{"formula": "monoclinic Co2Mg3Sm4", "sg": "P2/m, monoclinic", "xc": "r2SCAN meta-GGA", "mean Bader basin volume (Sm) [Å³]": 25.1, "mean Bader basin volume (Mg) [Å³]": 24.3, "mean Bader basin volume (Co) [Å³]": 26.4}
{"formula": "Sc2Hf3Al", "sg": "Cmmm", "xc": "r2SCAN meta-GGA", "mean Bader basin volume (Sc) [Å³]": 13.0, "mean Bader basin volume (Hf) [Å³]": 25.5, "mean Bader basin volume (Al) [Å³]": 25.6}
{"formula": "monoclinic Cr5KSe8", "sg": "C2/m, monoclinic", "xc": "r2SCAN meta-GGA", "mean Bader basin volume (K) [Å³]": 23.2, "mean Bader basin volume (Cr) [Å³]": 10.7, "mean Bader basin volume (Se) [Å³]": 28.7}
{"formula": "La4PtS7", "sg": "C2/m", "xc": "r2SCAN meta-GGA", "mean Bader basin volume (La) [Å³]": 21.2, "mean Bader basin volume (Pt) [Å³]": 23.7, "mean Bader basin volume (S) [Å³]": 27.3}
{"formula": "hexagonal CoCrP", "sg": "P-62m, hexagonal", "xc": "r2SCAN meta-GGA", "mean Bader basin volume (Cr) [Å³]": 9.5, "mean Bader basin volume (Co) [Å³]": 10.5, "mean Bader basin volume (P) [Å³]": 14.4}
{"formula": "cubic Sn2Ba6OS", "sg": "Fm-3m, cubic", "xc": "r2SCAN+rVV10", "mean Bader basin volume (Ba) [Å³]": 30.8, "mean Bader basin volume (Sn) [Å³]": 67.7, "mean Bader basin volume (O) [Å³]": 15.8, "mean Bader basin volume (S) [Å³]": 30.0}
{"formula": "orthorhombic AuPdSrBa", "sg": "Amm2, orthorhombic", "xc": "r2SCAN meta-GGA", "mean Bader basin volume (Ba) [Å³]": 28.8, "mean Bader basin volume (Sr) [Å³]": 21.9, "mean Bader basin volume (Pd) [Å³]": 34.8, "mean Bader basin volume (Au) [Å³]": 35.7}
{"formula": "monoclinic C6H6NNaO3S", "sg": "P21/c, monoclinic", "xc": "r2SCAN+rVV10", "mean Bader basin volume (Na) [Å³]": 8.4, "mean Bader basin volume (C) [Å³]": 11.5, "mean Bader basin volume (O) [Å³]": 16.7, "mean Bader basin volume (N) [Å³]": 15.2, "mean Bader basin volume (H) [Å³]": 6.0, "mean Bader basin volume (S) [Å³]": 5.0}
{"formula": "triclinic Au2Ag13", "sg": "P-1, triclinic", "xc": "r2SCAN meta-GGA", "mean Bader basin volume (Ag) [Å³]": 16.9, "mean Bader basin volume (Au) [Å³]": 19.7}
{"formula": "monoclinic C15H7BBr4F2N2", "sg": "C2/c, monoclinic", "xc": "r2SCAN+rVV10", "mean Bader basin volume (C) [Å³]": 10.3, "mean Bader basin volume (H) [Å³]": 6.4, "mean Bader basin volume (B) [Å³]": 1.2, "mean Bader basin volume (N) [Å³]": 12.4, "mean Bader basin volume (Br) [Å³]": 36.1, "mean Bader basin volume (F) [Å³]": 15.0}
{"formula": "CsNa2NpI8", "sg": "P2/m", "xc": "r2SCAN+U", "mean Bader basin volume (Cs) [Å³]": 41.4, "mean Bader basin volume (Na) [Å³]": 11.3, "mean Bader basin volume (Np) [Å³]": 21.3, "mean Bader basin volume (I) [Å³]": 53.9}
{"formula": "orthorhombic SnZn3Y2", "sg": "Fmmm, orthorhombic", "xc": "r2SCAN meta-GGA", "mean Bader basin volume (Y) [Å³]": 16.9, "mean Bader basin volume (Zn) [Å³]": 21.0, "mean Bader basin volume (Sn) [Å³]": 31.1}